Computed values

| formula | symmetry | functional | result |
|---|---|---|---|
| ordered Ta0.5Nb0.5Zn | P4/mmm, tetragonal | r2SCAN meta-GGA | electrons per atom (filled shells, Ta 5d) 4.4; band centre from the Fermi level (filled shells, Ta 5d) -2.11 eV; electrons per atom (filled shells, Nb 4d) 4.8; band centre from the Fermi level (filled shells, Nb 4d) -2.09 eV; electrons per atom (filled shells, Zn 3d) 9.9; band centre from the Fermi level (filled shells, Zn 3d) -7.40 eV |
| BaRuGa3 intermetallic | Cm, monoclinic | r2SCAN meta-GGA | electrons per atom (filled shells, Ga 4p) 2.2; band centre from the Fermi level (filled shells, Ga 4p) -2.74 eV |
| CdCs4Ge2O7 | P-1, triclinic | r2SCAN meta-GGA | electrons per atom (filled shells, Ge 4p) 1.0; band centre from the valence band top (filled shells, Ge 4p) -3.63 eV; electrons per atom (filled shells, O 2p) 5.2; band centre from the valence band top (filled shells, O 2p) -1.81 eV |
| La2ZnSnO6 | R-3 | r2SCAN meta-GGA | electrons per atom (filled shells, Sn 5s) 0.6; band centre from the valence band top (filled shells, Sn 5s) -6.44 eV; electrons per atom (filled shells, Sn 5p) 0.8; band centre from the valence band top (filled shells, Sn 5p) -3.82 eV; electrons per atom (filled shells, O 2p) 5.0; band centre from the valence band top (filled shells, O 2p) -2.12 eV |